First-principles data

| Crystal | System | Method | Metastable charge-state transition level (0/−) referenced to the VBM [eV] | Metastable charge-state transition level (2−/3−) referenced to the VBM [eV] | Metastable charge-state transition level (3−/4−) referenced to the VBM [eV] |
|---|---|---|---|---|---|
| ferroelectric orthorhombic HfO2 | Ta_Hf–Mg_Hf complex | r2SCAN | 0.28 | 4.74 | 4.72 |